Calculated properties

| Formula | Symmetry | System | Theory | Remark | Result |
|---|---|---|---|---|---|
| hexagonal Sr5P3F | P6_3/mcm, hexagonal | hole carriers | r²SCAN with spin–orbit coupling | - | 600 K Seebeck coefficient when doped to 1e+18 carriers per cubic centimeter 423 μV/K; 600 K Seebeck coefficient when doped to 1e+19 carriers per cubic centimeter 232 μV/K; 600 K Seebeck coefficient when doped to 1e+20 carriers per cubic centimeter 86 μV/K |
| triclinic Ba4ZrN4 | P-1, triclinic | electron carriers | HSE06 with spin–orbit coupling | - | 600 K Seebeck coefficient when doped to 1e+18 carriers per cubic centimeter -598 μV/K; 600 K Seebeck coefficient when doped to 1e+19 carriers per cubic centimeter -400 μV/K; 600 K Seebeck coefficient when doped to 1e+20 carriers per cubic centimeter -208 μV/K; 600 K Seebeck coefficient when doped to 1e+21 carriers per cubic centimeter -54 μV/K |
| rhombohedral AgScSeS | R3m, rhombohedral | electron carriers | r²SCAN with spin–orbit coupling | The undoped crystal's own electrons and holes change the coefficient by 10 μV/K or more up to 10¹⁸ per cm³ at 900 K, and the second set's often at heavier doping and lower temperature too. Those values hang on the gap, and on giving electrons and holes the same relaxation time. r2SCAN usually makes a gap too narrow. HSE06 gives these bands a gap of 1.82 eV | 600 K Seebeck coefficient when doped to 1e+18 carriers per cubic centimeter -700 μV/K; 600 K Seebeck coefficient when doped to 1e+19 carriers per cubic centimeter -502 μV/K; 600 K Seebeck coefficient when doped to 1e+20 carriers per cubic centimeter -306 μV/K; 600 K Seebeck coefficient when doped to 1e+21 carriers per cubic centimeter -127 μV/K |
| hexagonal YNb3S6 | P6_3/mcm, hexagonal | electron carriers | r²SCAN with spin–orbit coupling | The undoped crystal's own electrons and holes change the coefficient by 10 μV/K or more up to 10¹⁸ per cm³ at 600 K and up to 10¹⁹ at 900 K, and the second set's often at heavier doping and lower temperature too. Those values hang on the gap, and on giving electrons and holes the same relaxation time. r2SCAN usually makes a gap too narrow. HSE06 gives these bands a gap of 0.85 eV | 600 K Seebeck coefficient when doped to 1e+18 carriers per cubic centimeter -470 μV/K; 600 K Seebeck coefficient when doped to 1e+19 carriers per cubic centimeter -391 μV/K; 600 K Seebeck coefficient when doped to 1e+20 carriers per cubic centimeter -202 μV/K |
| cubic Ba2ZnTeO6 | Fm-3m, cubic | electron carriers | HSE06 with spin–orbit coupling | - | 600 K Seebeck coefficient when doped to 1e+18 carriers per cubic centimeter -406 μV/K; 600 K Seebeck coefficient when doped to 1e+19 carriers per cubic centimeter -216 μV/K; 600 K Seebeck coefficient when doped to 1e+20 carriers per cubic centimeter -71 μV/K |
| monoclinic BiInS3 | P2_1/m, monoclinic | electron carriers | r²SCAN with spin–orbit coupling | The undoped crystal's own electrons and holes change the coefficient by 10 μV/K or more up to 10¹⁸ per cm³ at 900 K, and the second set's often at heavier doping and lower temperature too. Those values hang on the gap, and on giving electrons and holes the same relaxation time. r2SCAN usually makes a gap too narrow. HSE06 gives these bands a gap of 1.39 eV | 600 K Seebeck coefficient when doped to 1e+18 carriers per cubic centimeter -515 μV/K; 600 K Seebeck coefficient when doped to 1e+19 carriers per cubic centimeter -320 μV/K; 600 K Seebeck coefficient when doped to 1e+20 carriers per cubic centimeter -150 μV/K; 600 K Seebeck coefficient when doped to 1e+21 carriers per cubic centimeter -39 μV/K |
| glaserite-type K3ScV2O8 | - | hole carriers | HSE06 with spin–orbit coupling | - | 600 K Seebeck coefficient when doped to 1e+18 carriers per cubic centimeter 816 μV/K; 600 K Seebeck coefficient when doped to 1e+19 carriers per cubic centimeter 618 μV/K; 600 K Seebeck coefficient when doped to 1e+20 carriers per cubic centimeter 420 μV/K; 600 K Seebeck coefficient when doped to 1e+21 carriers per cubic centimeter 222 μV/K |
| orthorhombic Ge2SiS6 | Ibam, orthorhombic | electron carriers | r²SCAN with spin–orbit coupling | - | 600 K Seebeck coefficient when doped to 1e+18 carriers per cubic centimeter -655 μV/K; 600 K Seebeck coefficient when doped to 1e+19 carriers per cubic centimeter -457 μV/K; 600 K Seebeck coefficient when doped to 1e+20 carriers per cubic centimeter -261 μV/K; 600 K Seebeck coefficient when doped to 1e+21 carriers per cubic centimeter -90 μV/K |
| tetragonal Cs2In3 | I4/mmm, tetragonal | hole carriers | r²SCAN with spin–orbit coupling | The undoped crystal's own electrons and holes change the coefficient by 10 μV/K or more up to 10²⁰ per cm³ at 300 K, up to 10²⁰ at 600 K and up to 10²⁰ at 900 K, and the second set's often at heavier doping and lower temperature too. Those values, of which some even have their sign reversed, hang on the overlap, and on giving electrons and holes the same relaxation time. r2SCAN can close a real gap. HSE06 gives these bands a gap of 0.16 eV | 600 K Seebeck coefficient when doped to 1e+18 carriers per cubic centimeter -76 μV/K; 600 K Seebeck coefficient when doped to 1e+19 carriers per cubic centimeter -68 μV/K; 600 K Seebeck coefficient when doped to 1e+20 carriers per cubic centimeter 43 μV/K; 600 K Seebeck coefficient when doped to 1e+21 carriers per cubic centimeter 46 μV/K |
| Cu2MgIn2S5 | Cm | holes | r²SCAN with spin–orbit coupling | The undoped crystal's own electrons and holes change the coefficient by 10 μV/K or more up to 10¹⁹ per cm³ at 600 K and up to 10¹⁹ at 900 K, and the second set's often at heavier doping and lower temperature too. Those values, of which some even have their sign reversed, hang on the gap, and on giving electrons and holes the same relaxation time. r2SCAN usually makes a gap too narrow | 600 K Seebeck coefficient when doped to 1e+18 carriers per cubic centimeter 29 μV/K; 600 K Seebeck coefficient when doped to 1e+19 carriers per cubic centimeter 403 μV/K; 600 K Seebeck coefficient when doped to 1e+20 carriers per cubic centimeter 227 μV/K; 600 K Seebeck coefficient when doped to 1e+21 carriers per cubic centimeter 73 μV/K |
| trigonal ordered HfSe1.5S0.5 | P-3m1, trigonal | hole carriers | r²SCAN with spin–orbit coupling | The undoped crystal's own electrons and holes change the coefficient by 10 μV/K or more up to 10¹⁹ per cm³ at 900 K, and the second set's often at heavier doping and lower temperature too. Those values hang on the gap, and on giving electrons and holes the same relaxation time. r2SCAN usually makes a gap too narrow. HSE06 gives these bands a gap of 1.05 eV | 600 K Seebeck coefficient when doped to 1e+18 carriers per cubic centimeter 584 μV/K; 600 K Seebeck coefficient when doped to 1e+19 carriers per cubic centimeter 397 μV/K; 600 K Seebeck coefficient when doped to 1e+20 carriers per cubic centimeter 212 μV/K; 600 K Seebeck coefficient when doped to 1e+21 carriers per cubic centimeter 69 μV/K |
| tetragonal Pd5ZnSe | P4/mmm, tetragonal | hole carriers | r²SCAN with spin–orbit coupling | The undoped crystal's own electrons and holes change the coefficient by 10 μV/K or more up to 10²¹ per cm³ at 300 K, up to 10²¹ at 600 K and up to 10²¹ at 900 K, and the second set's often at heavier doping and lower temperature too. Those values hang on the overlap, and on giving electrons and holes the same relaxation time. r2SCAN can close a real gap. HSE06 gives these bands no gap | 600 K Seebeck coefficient when doped to 1e+18 carriers per cubic centimeter 27 μV/K; 600 K Seebeck coefficient when doped to 1e+19 carriers per cubic centimeter 27 μV/K; 600 K Seebeck coefficient when doped to 1e+20 carriers per cubic centimeter 27 μV/K; 600 K Seebeck coefficient when doped to 1e+21 carriers per cubic centimeter 25 μV/K |
| HfZrO4 | Cmmm | holes | r²SCAN with spin–orbit coupling | - | 600 K Seebeck coefficient when doped to 1e+18 carriers per cubic centimeter 671 μV/K; 600 K Seebeck coefficient when doped to 1e+19 carriers per cubic centimeter 473 μV/K; 600 K Seebeck coefficient when doped to 1e+20 carriers per cubic centimeter 278 μV/K; 600 K Seebeck coefficient when doped to 1e+21 carriers per cubic centimeter 111 μV/K |
| Ca3Ga5 | Cmcm | electrons | HSE06 with spin–orbit coupling | - | 600 K Seebeck coefficient when doped to 1e+18 carriers per cubic centimeter 12 μV/K; 600 K Seebeck coefficient when doped to 1e+19 carriers per cubic centimeter 12 μV/K; 600 K Seebeck coefficient when doped to 1e+20 carriers per cubic centimeter 13 μV/K |
| Ga2SbS4 | P4/nnc | electrons | r²SCAN with spin–orbit coupling | - | 600 K Seebeck coefficient when doped to 1e+18 carriers per cubic centimeter -718 μV/K; 600 K Seebeck coefficient when doped to 1e+19 carriers per cubic centimeter -520 μV/K; 600 K Seebeck coefficient when doped to 1e+20 carriers per cubic centimeter -321 μV/K; 600 K Seebeck coefficient when doped to 1e+21 carriers per cubic centimeter -120 μV/K |
| CaTi(PO4)2 | C2/m | electrons | r²SCAN with spin–orbit coupling | - | 600 K Seebeck coefficient when doped to 1e+18 carriers per cubic centimeter -780 μV/K; 600 K Seebeck coefficient when doped to 1e+19 carriers per cubic centimeter -582 μV/K; 600 K Seebeck coefficient when doped to 1e+20 carriers per cubic centimeter -383 μV/K; 600 K Seebeck coefficient when doped to 1e+21 carriers per cubic centimeter -181 μV/K |
| AuSn2As3 | Cc | electrons | HSE06 with spin–orbit coupling | - | 600 K Seebeck coefficient when doped to 1e+18 carriers per cubic centimeter -36 μV/K; 600 K Seebeck coefficient when doped to 1e+19 carriers per cubic centimeter -46 μV/K; 600 K Seebeck coefficient when doped to 1e+20 carriers per cubic centimeter -96 μV/K; 600 K Seebeck coefficient when doped to 1e+21 carriers per cubic centimeter -47 μV/K |
| monoclinic ordered CaTe0.5Se0.25S0.25 | P2/m, monoclinic | hole carriers | HSE06 with spin–orbit coupling | - | 600 K Seebeck coefficient when doped to 1e+18 carriers per cubic centimeter 489 μV/K; 600 K Seebeck coefficient when doped to 1e+19 carriers per cubic centimeter 295 μV/K; 600 K Seebeck coefficient when doped to 1e+20 carriers per cubic centimeter 132 μV/K; 600 K Seebeck coefficient when doped to 1e+21 carriers per cubic centimeter 55 μV/K |
| monoclinic KSbO2 | C2/c, monoclinic | hole carriers | HSE06 with spin–orbit coupling | - | 600 K Seebeck coefficient when doped to 1e+18 carriers per cubic centimeter 753 μV/K; 600 K Seebeck coefficient when doped to 1e+19 carriers per cubic centimeter 555 μV/K; 600 K Seebeck coefficient when doped to 1e+20 carriers per cubic centimeter 357 μV/K; 600 K Seebeck coefficient when doped to 1e+21 carriers per cubic centimeter 166 μV/K |
| melilite-type La2Be2GeO7 | - | electron carriers | r²SCAN with spin–orbit coupling | - | 600 K Seebeck coefficient when doped to 1e+18 carriers per cubic centimeter -517 μV/K; 600 K Seebeck coefficient when doped to 1e+19 carriers per cubic centimeter -322 μV/K; 600 K Seebeck coefficient when doped to 1e+20 carriers per cubic centimeter -145 μV/K; 600 K Seebeck coefficient when doped to 1e+21 carriers per cubic centimeter -38 μV/K |
| trigonal SrGe4O9 | P321, trigonal | hole carriers | r²SCAN with spin–orbit coupling | The holes are so heavy that they may hop rather than move in bands, which the calculation assumes | 600 K Seebeck coefficient when doped to 1e+18 carriers per cubic centimeter 830 μV/K; 600 K Seebeck coefficient when doped to 1e+19 carriers per cubic centimeter 631 μV/K; 600 K Seebeck coefficient when doped to 1e+20 carriers per cubic centimeter 433 μV/K; 600 K Seebeck coefficient when doped to 1e+21 carriers per cubic centimeter 231 μV/K |
| Sb2TeSe2 | R-3m | holes | r²SCAN with spin–orbit coupling | The undoped crystal's own electrons and holes change the coefficient by 10 μV/K or more up to 10¹⁹ per cm³ at 600 K and up to 10²⁰ at 900 K, and the second set's often at heavier doping and lower temperature too. Those values, of which some even have their sign reversed, hang on the gap, and on giving electrons and holes the same relaxation time. r2SCAN usually makes a gap too narrow. HSE06 gives these bands a gap of 0.50 eV | 600 K Seebeck coefficient when doped to 1e+19 carriers per cubic centimeter 416 μV/K; 600 K Seebeck coefficient when doped to 1e+20 carriers per cubic centimeter 245 μV/K; 600 K Seebeck coefficient when doped to 1e+21 carriers per cubic centimeter 83 μV/K |
| rhombohedral LiYSe2 | R-3m, rhombohedral | electron carriers | r²SCAN with spin–orbit coupling | - | 600 K Seebeck coefficient when doped to 1e+18 carriers per cubic centimeter -608 μV/K; 600 K Seebeck coefficient when doped to 1e+19 carriers per cubic centimeter -410 μV/K; 600 K Seebeck coefficient when doped to 1e+20 carriers per cubic centimeter -219 μV/K; 600 K Seebeck coefficient when doped to 1e+21 carriers per cubic centimeter -74 μV/K |
| trigonal GaGeAsS | P3m1, trigonal | hole carriers | HSE06 with spin–orbit coupling | - | 600 K Seebeck coefficient when doped to 1e+18 carriers per cubic centimeter 534 μV/K; 600 K Seebeck coefficient when doped to 1e+19 carriers per cubic centimeter 338 μV/K; 600 K Seebeck coefficient when doped to 1e+20 carriers per cubic centimeter 155 μV/K; 600 K Seebeck coefficient when doped to 1e+21 carriers per cubic centimeter 49 μV/K |
| monoclinic BaC2 | C2/c, monoclinic | electron carriers | r²SCAN with spin–orbit coupling | - | 600 K Seebeck coefficient when doped to 1e+18 carriers per cubic centimeter -525 μV/K; 600 K Seebeck coefficient when doped to 1e+19 carriers per cubic centimeter -329 μV/K; 600 K Seebeck coefficient when doped to 1e+20 carriers per cubic centimeter -148 μV/K |
| Sr2SiS4 | P21/m | holes | HSE06 with spin–orbit coupling | - | 600 K Seebeck coefficient when doped to 1e+18 carriers per cubic centimeter 677 μV/K; 600 K Seebeck coefficient when doped to 1e+19 carriers per cubic centimeter 479 μV/K; 600 K Seebeck coefficient when doped to 1e+20 carriers per cubic centimeter 283 μV/K; 600 K Seebeck coefficient when doped to 1e+21 carriers per cubic centimeter 110 μV/K |
| orthorhombic Li2O | Pnma, orthorhombic | hole carriers | HSE06 with spin–orbit coupling | - | 600 K Seebeck coefficient when doped to 1e+18 carriers per cubic centimeter 785 μV/K; 600 K Seebeck coefficient when doped to 1e+19 carriers per cubic centimeter 587 μV/K; 600 K Seebeck coefficient when doped to 1e+20 carriers per cubic centimeter 390 μV/K; 600 K Seebeck coefficient when doped to 1e+21 carriers per cubic centimeter 204 μV/K |
| monoclinic Ag2CdSiTe2Se2 | C2, monoclinic | hole carriers | HSE06 with spin–orbit coupling | - | 600 K Seebeck coefficient when doped to 1e+18 carriers per cubic centimeter 625 μV/K; 600 K Seebeck coefficient when doped to 1e+19 carriers per cubic centimeter 430 μV/K; 600 K Seebeck coefficient when doped to 1e+20 carriers per cubic centimeter 256 μV/K; 600 K Seebeck coefficient when doped to 1e+21 carriers per cubic centimeter 112 μV/K |
| MnP4 | Cc | electrons | HSE06 with spin–orbit coupling | - | 600 K Seebeck coefficient when doped to 1e+18 carriers per cubic centimeter -737 μV/K; 600 K Seebeck coefficient when doped to 1e+19 carriers per cubic centimeter -538 μV/K; 600 K Seebeck coefficient when doped to 1e+20 carriers per cubic centimeter -340 μV/K; 600 K Seebeck coefficient when doped to 1e+21 carriers per cubic centimeter -144 μV/K |
| triclinic FeP3 | P-1, triclinic | hole carriers | r²SCAN with spin–orbit coupling | The undoped crystal's own electrons and holes change the coefficient by 10 μV/K or more up to 10¹⁸ per cm³ at 600 K and up to 10¹⁹ at 900 K, and the second set's often at heavier doping and lower temperature too. Those values, of which some even have their sign reversed, hang on the gap, and on giving electrons and holes the same relaxation time. r2SCAN usually makes a gap too narrow | 600 K Seebeck coefficient when doped to 1e+18 carriers per cubic centimeter 711 μV/K; 600 K Seebeck coefficient when doped to 1e+19 carriers per cubic centimeter 538 μV/K; 600 K Seebeck coefficient when doped to 1e+20 carriers per cubic centimeter 341 μV/K; 600 K Seebeck coefficient when doped to 1e+21 carriers per cubic centimeter 158 μV/K |
| orthorhombic Ba3GeO | Pnma, orthorhombic | electron carriers | r²SCAN with spin–orbit coupling | The undoped crystal's own electrons and holes change the coefficient by 10 μV/K or more up to 10¹⁸ per cm³ at 600 K and up to 10¹⁹ at 900 K, and the second set's often at heavier doping and lower temperature too. Those values hang on the gap, and on giving electrons and holes the same relaxation time. r2SCAN usually makes a gap too narrow. HSE06 gives these bands a gap of 0.57 eV | 600 K Seebeck coefficient when doped to 1e+18 carriers per cubic centimeter -218 μV/K; 600 K Seebeck coefficient when doped to 1e+19 carriers per cubic centimeter -325 μV/K; 600 K Seebeck coefficient when doped to 1e+20 carriers per cubic centimeter -171 μV/K; 600 K Seebeck coefficient when doped to 1e+21 carriers per cubic centimeter -73 μV/K |
| tetragonal Ga2Se5 | I4/m, tetragonal | electron carriers | r²SCAN with spin–orbit coupling | - | 600 K Seebeck coefficient when doped to 1e+18 carriers per cubic centimeter -658 μV/K; 600 K Seebeck coefficient when doped to 1e+19 carriers per cubic centimeter -461 μV/K; 600 K Seebeck coefficient when doped to 1e+20 carriers per cubic centimeter -270 μV/K; 600 K Seebeck coefficient when doped to 1e+21 carriers per cubic centimeter -106 μV/K |